Simulation summary

When α-tin (#227) (+1.5% (001) biaxial strain) is calculated with GFN1-xTB (tight binding), the frequency of the lowest Γ-point optical mode (negative values denote imaginary frequencies) is 207.2 1/cm. When rhombohedral SrInAsO (#160) is calculated with r2SCAN, the formation energy per atom is -1.67 eV atom⁻¹. We ran r2SCANh on trigonal Cd$_{2}$TlAsTe (#156) and found that its calculated VBM–CBM gap is 0.87 eV. When triclinic Ga$_{2}$(HPO$_{3}$)$_{3}$·H$_{2}$O (#1) is calculated with PBE, the calculated density is 2.05 g/cm3, the energy relative to competing phases is 52 meV atom⁻¹ and the atomisation energy per atom is 4.45 eV atom⁻¹. When orthorhombic Tl$_{4}$ZnTe$_{3}$ (#45) is calculated with r2SCAN+rVV10, the shear modulus μ is 10 GPa and the Young's modulus is 26 GPa. We ran MEAM (force field) on titanium nitride (uniaxial [110] strain of -3.6%) and found that its frequency of the lowest Γ-point optical mode (negative values denote imaginary frequencies) is 516.7 1/cm. We ran r2SCAN on tetragonal RaGaReN$_{4}$ (#82) and found that its magnetic moment per atom is 0.00 μB per atom. We ran PBE on cubic NiCu$_{2}$ (#225) (remark: doubtful: it includes the strain energy of another functional's geometry) and found that its formation energy per atom is 0.46 eV atom⁻¹. When ThPtC6 (P-3m1) is calculated with r2SCAN, the calculated VBM–CBM gap is 0.00 eV. We ran r2SCAN+rVV10 on cotunnite-type CaCl2 (Pnma) and found that its magnetic moment per atom is 0.00 μB per atom. When Ca2TeS (R-3m) is calculated with r2SCAN, the formation energy per atom is -2.14 eV atom⁻¹. We ran r2SCAN+rVV10 on triclinic Cs$_{2}$Pa(O$_{2}$)F$_{5}$ (#1) and found that its calculated density is 5.58 g/cm3 and its atomisation energy per atom is 5.10 eV atom⁻¹. When hexagonal Ba$_{5}$Ga$_{5}$Sn (#187) is calculated with r2SCAN, the spectrally averaged (700–1350 nm) volume-normalised absorption of a small nanosphere in water is 4.8 μm² per μm³ and the spectrally averaged (400–700 nm) volume-normalised absorption of a small nanosphere in water is 13.9 μm² per μm³. We ran r2SCAN+rVV10 on monoclinic TlSbSe$_{2}$ (#11) and found that its compression modulus is 32 GPa. We ran r2SCAN+rVV10 on monoclinic FeIn$_{2}$GaTe$_{4}$ (#5) and found that its max. atomic moment is 3.53 μB, its μ_0M_s is 0.00 T and its FM stabilisation energy against the most favourable competing order is -77 meV per magnetic atom. We ran r2SCAN on colquiriite LiCAF and found that its r2SCAN electronic dielectric constant is 1.98.